We ran DFT (r2SCAN) on BaCoO$_3$ [R$\bar{3}$m] and found that its magnetic moment is 2.0 μB/formula unit.
When CaSn$_2$S$_3$ [P$\bar{3}$m1] is calculated with r2SCAN+rVV10, the magnetic moment per formula unit is 0.00 μB.
We ran DFT (PBE) on LaIrAl$_2$Si [I4mm] and found that its magnetic moment is 0.00 μB per formula unit.
We ran DFT (PBEsol) on Pb$_7$Te$_6$I$_2$ [P1] and found that its net magnetic moment is 0.00 μB/formula unit.
We ran DFT (r2SCAN) on BaFe2SeS3 [Cm] and found that its total magnetization is 0.00 μB per formula unit.
When ReRuBe2Si2 [P4mm] is calculated with DFT (PBE), the net magnetic moment is 0.00 μB per formula unit.
When Y$_3$Co$_7$Ga$_2$ [R$\bar{3}$m] is calculated with DFT (r2SCAN), the net moment is 0.00 μB/formula unit.
When Hf$_5$Ge$_3$ [I4/mcm] is calculated with DFT (r2SCAN), the net moment per formula unit is 0.00 μB.